Computed values

alpha-Zn2V2O7 (C2/c) by r²SCAN => mean on site force constant (Zn) 154 N/m, mean on site force constant (V) 770 N/m, mean on site force constant (O) 250 N/m
AlCrRhO6 (P42nm) by r²SCAN => mean on site force constant (Al) 261 N/m, mean on site force constant (Cr) 296 N/m, mean on site force constant (Rh) 550 N/m, mean on site force constant (O) 244 N/m
Sr2GeTe2S2 (P21/m, monoclinic) by r²SCAN+rVV10 => mean on site force constant (Sr) 56 N/m, mean on site force constant (Ge) 219 N/m, mean on site force constant (Te) 75 N/m, mean on site force constant (S) 119 N/m
ScPtSi (Pnma, orthorhombic) by r²SCAN => mean on site force constant (Sc) 112 N/m, mean on site force constant (Pt) 155 N/m, mean on site force constant (Si) 159 N/m